Computed values

[r²SCAN+rVV10 with HSE06 band edges] Ca2SiSe4 (Pnma), Ca vacancy, site 4c at 0.23 0.25 0.48: emission bandwidth at 300 K for electron capture by a center of charge -1 = 0.38 eV
[r²SCAN+rVV10 with HSE06 band edges] PNF2 (Cmc21), F vacancy (remark: further charges may be stable): photoluminescence linewidth at 300 K for recombination of a valence-band hole with the defect in charge state -1 = 0.82 eV
[r²SCAN+rVV10 with HSE06 band edges] B1 BaSe, nitrogen atom occupying a selenium lattice site: photoluminescence linewidth at 300 K for recombination of a valence-band hole with the defect in charge state -1 = 0.43 eV
[r²SCAN with HSE06 band edges] MgBeSi2P4 (I-4), Si vacancy, site 2d at 0 0.5 0.75: emission bandwidth at 300 K for electron capture by a center of charge +1 = 0.35 eV
[HSE] GaAl7O12 (R-3), aluminum vacancy, Wyckoff position 18f (0.0, 0.5, 0.15): emission bandwidth at 300 K for electron capture by a center of charge -2 = 0.85 eV
[r²SCAN with HSE06 band edges] ScTaO4 (Pnc2), fluorine atom occupying an oxygen lattice site, 4c site (0.19, 0.21, 0.29) (remark: further charges may be stable): photoluminescence linewidth at 300 K for recombination of a valence-band hole with the defect in charge state 0 = 0.66 eV
[r²SCAN with HSE06 band edges] zinc-blende GeSi, hydrogen interstitial: photoluminescence linewidth at 300 K for recombination of a valence-band hole with the defect in charge state 0 = 0.19 eV
[r²SCAN with HSE06 band edges] antiperovskite Ca3BiN (Pm-3m), native bismuth interstitial: emission bandwidth at 300 K for electron capture by a center of charge 0 = 0.33 eV
[r²SCAN with HSE06 band edges] NaCaSiO3(OH) (P21), Na vacancy (remark: further charges may be stable): emission bandwidth at 300 K for electron capture by a center of charge 0 = 1.03 eV
[r²SCAN with HSE06 band edges] Mg5CdS6 (C2/m), nitrogen atom occupying a sulfur lattice site, Wyckoff 8j, x = 0.24, y = 0.17, z = 0.25: emission bandwidth at 300 K for electron capture by a center of charge 0 = 0.51 eV
[r²SCAN with HSE06 band edges] chalcopyrite BeSiAs2 (I-42d), chromium atom occupying a beryllium lattice site: emission bandwidth at 300 K for electron capture by a center of charge +1 = 0.19 eV
[r²SCAN with HSE06 band edges] Ca2Ge3O8 (C2/m), Al on Ge's site, site 4h at 0 0.26 0.5 (remark: further charges may be stable): emission bandwidth at 300 K for electron capture by a center of charge 0 = 0.71 eV
[r²SCAN with HSE06 band edges] CuAlTeS (Cc), Ho on Cu's site: emission bandwidth at 300 K for electron capture by a center of charge +2 = 0.40 eV
[r²SCAN with HSE06 band edges] Y3CuO6 (P-1), C on O's site, site 2i at 0.15 0.29 0.39 (remark: further charges may be stable): photoluminescence linewidth at 300 K for recombination of a valence-band hole with the defect in charge state +1 = 0.48 eV
[r²SCAN with HSE06 band edges] K3Zn2F7 (I4/mmm), K vacancy, site 4e at 0 0 0.18 (remark: further charges may be stable): emission bandwidth at 300 K for electron capture by a center of charge 0 = 0.78 eV
[r²SCAN with HSE06 band edges] LiScO2 (I4_1/amd), magnesium atom occupying a scandium lattice site (remark: further charges may be stable): emission bandwidth at 300 K for electron capture by a center of charge 0 = 0.72 eV
[r²SCAN with HSE06 band edges] Ag2BeGeS4 (I-4), antimony atom occupying a germanium lattice site: photoluminescence linewidth at 300 K for recombination of a valence-band hole with the defect in charge state 0 = 0.38 eV
[r²SCAN with HSE06 band edges] Ga3Al2P3S3 (Pmm2), magnesium atom occupying an aluminum lattice site (remark: further charges may be stable): emission bandwidth at 300 K for electron capture by a center of charge 0 = 0.44 eV
[r²SCAN with HSE06 band edges] Sr2VN3 (C2/c), V vacancy (remark: further charges may be stable): emission bandwidth at 300 K for electron capture by a center of charge +3 = 0.45 eV
[r²SCAN with HSE06 band edges] Ba2Sc2(B2O5)(BO3)2 (C2/c), boron vacancy, Wyckoff position 8f (0.05, 0.33, 0.91): emission bandwidth at 300 K for electron capture by a center of charge -2 = 0.76 eV
[r²SCAN with HSE06 band edges] ZnAu2F8 (P2_1/c), lithium atom occupying a zinc lattice site (remark: further charges may be stable): emission bandwidth at 300 K for electron capture by a center of charge 0 = 0.53 eV
[r²SCAN with HSE06 band edges] Ga4AsP3 (P-43m), arsenic vacancy (remark: further charges may be stable): photoluminescence linewidth at 300 K for recombination of a valence-band hole with the defect in charge state 0 = 0.39 eV
[r²SCAN with HSE06 band edges] Mo2O4(P2O7) (Pnma), Sb on Mo's site, site 4c at -0.0 0.25 0.22: photoluminescence linewidth at 300 K for recombination of a valence-band hole with the defect in charge state -1 = 0.73 eV
[r²SCAN with HSE06 band edges] Ca2ScSbO6 (P21/c), Ca vacancy (remark: further charges may be stable): emission bandwidth at 300 K for electron capture by a center of charge -1 = 0.70 eV